crystal & space group & functional & net magnetic moment per f.u. [μB] \\
\hline
WIn2O6 & P321 & r2SCAN & 0.00 \\